Calculated properties

Calculations on Pa3Li4S8 in No. 5 with r2SCAN yield an energy above the hull (EAH) of 60 meV/atom, a cohesive energy of 4.97 eV per atom and a ρ of 4.49 g cm⁻³.

With r2SCAN, we obtain for amorphous Co–Fe–Ga–B alloy (55 at.% Co, 22 at.% Fe, 8 at.% Ga and 15 at.% B) (remark: a learned potential made the glass; this method failed its lab check) a κph at 300 K of 0.94 W/mK.

With rMGGAC, we obtain for a film with its surfaces parallel to the (010) planes of TlF (thickness ~9 Å, K replacing the outermost Tl atoms) an ionization energy of 4.61 eV.

With r2SCAN, we obtain for AlZn2Pd4Y in No. 166 an aluminum 3p occupation number per atom of 2.5 and a mean energy of the filled aluminum 3p states measured from the Fermi level of -3.74 eV.

With r²SCAN+SOC, we obtain for Mo3TaHf2 in No. 35 an average DOS within approximately ±0.2 eV of the Fermi level of 1.004 states/eV per atom.

Calculations on a vacancy on the selenium sublattice in HfTl2Se3 in No. 11 (2e (0.13, 0.25, 0.69), under optimal growth conditions for forming this defect) with r²SCAN+rVV10 with HSE06 band edges (remark: further charges may be stable) yield a defect formation energy of the +2 charge state for EF at the valence band edge of 0.34 eV and a defect formation energy of the +1 charge state for EF at the valence band edge of 0.80 eV.

With PBEsol, we obtain for NbLiSe3 in No. 148 a polycrystalline shear modulus in the Voigt-Reuss-Hill approximation of 20.10 GPa, a Hill-averaged Young's modulus of 49.90 GPa, a stiffness matrix element C11 of 65.44 GPa, a stiffness matrix element C12 of 15.02 GPa and a stiffness matrix element C13 of 19.83 GPa.

Calculations on InTlThF6 in No. 174 with r2SCAN yield an ε∞ (isotropic average) of 3.337 and a n_avg (long-wavelength limit, mean over directions) of 1.827.

With r²SCAN+rVV10, we obtain for Na2CePaSe4 in P2/m a volume of 26.6 Å^3/atom.

Calculations on Sc2Co2Zn15 in R-3m with r2SCAN yield an enthalpy of formation of -0.16 eV per atom.

With r²SCAN with HSE06 band edges, we obtain for N on S's site in BaCuSF in P4/nmm (in the growth that favours it most) a defect formation energy of the -1 charge state for EF at the valence band edge of 5.01 eV.

With r²SCAN+U and HSE06, we obtain for CrIn2ScO6 in No. 146 (remark: signs depend on the cell's orientation) a piezoelectric coefficient e11 of 0.05 C m⁻², a piezoelectric coefficient e14 of 0.08 C m⁻², a piezoelectric coefficient e15 of -0.08 C m⁻², a piezoelectric coefficient e22 of 0.05 C m⁻², a piezoelectric coefficient e31 of -0.05 C m⁻² and a piezoelectric coefficient e33 of -1.09 C m⁻².

Calculations on Ir2HfAl in P4/mmm with r2SCAN yield an electric field gradient asymmetry η at the hafnium nucleus of 0.00, an EFG Vzz (Al) of 1.01 ×10²¹ V/m² and an electric field gradient asymmetry η at the aluminum nucleus of 0.00.

With r2SCAN, we obtain for CdZnS2 in P-4m2 an EFG Vzz (S) of -1.94 ×10²¹ V/m², an electric field gradient asymmetry η at the sulfur nucleus of 0.43, an unsigned quadrupole coupling constant (QCC) of S of 3.25 MHz and a maximum sulfur nuclear quadrupole resonance (NQR) frequency of 1.68 MHz.

With r2SCAN, we obtain for Al9RhBa in No. 194 a barium 5p occupation number per atom of 5.9, a mean energy of the filled barium 5p states measured from the Fermi level of -13.77 eV, a rhodium 4d occupation number per atom of 8.5, a mean energy of the filled rhodium 4d states measured from the Fermi level of -3.75 eV, an aluminum 3p occupation number per atom of 2.2 and a mean energy of the filled aluminum 3p states measured from the Fermi level of -3.65 eV.

Calculations on Ag3ClF4 in No. 9 with r2SCAN yield a Bader volume averaged over Ag sites of 17.5 Å³, a Bader volume averaged over Cl sites of 25.7 Å³ and a Bader volume averaged over F sites of 14.2 Å³.

Calculations on Mo2NpO6 in No. 136 with r²SCAN+U yield an EFG Vzz (Mo) of -5.80 ×10²¹ V/m², an electric field gradient asymmetry η at the molybdenum nucleus of 0.85, an unsigned quadrupole coupling constant (QCC) of Mo of 3.08 MHz and a maximum molybdenum nuclear quadrupole resonance (NQR) frequency of 0.836 MHz.

With r²SCAN shifted to the HSE06 gap, we obtain for NaN3 in R-3m a refractive index in the long-wavelength limit of 1.71, an electronic dielectric constant of 2.91, a n(589 nm) of 1.74, a long-wavelength birefringence of 0.841, a 589 nm birefringence of 0.912 and a photon energy at which the direct absorption coefficient reaches 1 μm⁻¹ of 6.06 eV. Experimentally, it has a refractive index of 1.52 (along c), an electronic permittivity of 2.2 and a size of the birefringence of 0.36 (at 589 nm).

Calculations on Ba3Sr4(BO3)3F5 in P63mc with r2SCAN yield an EFG Vzz (Ba) of 9.34 ×10²¹ V/m², an electric field gradient asymmetry η at the barium nucleus of 0.13, an unsigned quadrupole coupling constant (QCC) of Ba of 53.3 MHz, a maximum barium nuclear quadrupole resonance (NQR) frequency of 26.7 MHz, an EFG Vzz (B) of 2.59 ×10²¹ V/m² and an electric field gradient asymmetry η at the boron nucleus of 0.03.

Calculations on monolayer ZnPS3 stacked on monolayer phosphorene with HSE06 with r²SCAN's spin-orbit shift yield a calculated band gap Eg of phosphorene of 1.55 eV and a calculated band gap Eg of ZnPS3 of 3.43 eV.

With r2SCAN, we obtain for Zr4Rh in I4/m an electronic density of states at the Fermi level N(EF) of 1.03 per eV per atom.

Calculations on VCdCuO4 in No. 63 with an optimally tuned hybrid with spin-orbit coupling yield a calculated E_gap of 2.76 eV.

Calculations on a P63mc PbI2 (0001) [4H polytype]/P63/mmc WSe2 (0001) stack with r²SCAN+rVV10 with HSE06 band edges yield a VBM of PbI2 relative to WSe2 of -1.35 eV and a CBM of PbI2 relative to WSe2 of -0.563 eV.

With r²SCAN+SOC, we obtain for p-type carriers in LuNaS2 in No. 166 a maximum power factor divided by relaxation time at 300 K of 11 ×10¹⁰ W/(m K² s), a maximum power factor divided by relaxation time at 600 K of 33 ×10¹⁰ W/(m K² s) and a maximum power factor divided by relaxation time at 900 K of 54 ×10¹⁰ W/(m K² s).

Calculations on CuSbSe2 in No. 6 with r²SCAN+rVV10 yield a C44 of 21.6 GPa, a C55 of 14.0 GPa, a C66 of 27.2 GPa, a C15 of 7.9 GPa, a C25 of 13.7 GPa and a C35 of 16.9 GPa.

Calculations on Pt2GaCrO8 in Cmmm with r2SCAN yield a Pt RMS displacement per axis at 298 K of 0.046 Å, a Ga RMS displacement per axis at 298 K of 0.062 Å, a Cr RMS displacement per axis at 298 K of 0.055 Å and an O RMS displacement per axis at 298 K of 0.070 Å.

Calculations on Mg3MnO8B2 in No. 12 with r²SCAN+U yield a manganese 3d occupation number per atom of 4.8, a DOS-weighted average of E − E_VBM over occupied Mn 3d states of -4.37 eV, a boron 2p occupation number per atom of 1.0, a DOS-weighted average of E − E_VBM over occupied B 2p states of -4.82 eV, an oxygen 2p occupation number per atom of 5.1 and a DOS-weighted average of E − E_VBM over occupied O 2p states of -3.22 eV.

With r2SCAN, we obtain for Zn2Mg3Ba4 in No. 12 a Ba 5d PDOS at EF (states/eV/Ba atom) of 0.91 and a Zn 3d PDOS at EF (states/eV/Zn atom) of 0.004.

With HSE06, we obtain for the Zn5Pd2Ir (100) surface in No. 139 (3.9 Å slab) (remark: doubtful) an average DOS within approximately ±0.2 eV of the Fermi level of 0.335 states/eV per atom.

With r²SCAN with HSE06 band edges, we obtain for a substitutional germanium impurity at the arsenic site in LiAsF6 in No. 148 (remark: further charges may be stable) a free-to-bound emission linewidth at 300 K (electron capture in charge state 0) of 0.89 eV.

With MS-B86bl, we obtain for Ti2Si2O7 in No. 12 (+2.25% uniaxial deformation along [010], cell otherwise fixed) an average DOS within approximately ±0.4 eV of the Fermi level of 0.294 states/eV per atom, a spin polarisation in the vicinity of the Fermi level of 99.82 % and a highest spin magnetic moment among all atomic sites of 0.904 Bohr magnetons.

With r²SCAN+rVV10, we obtain for Cmcm CaSO4 (010) deposited on P4/nmm BaHCl (001) a work per unit area to separate the interface into two free surfaces of 0.219 J/m^2, a minimum atom–atom distance between film and substrate of 2.81 Å and an interfacial dipole energy of -0.243 eV.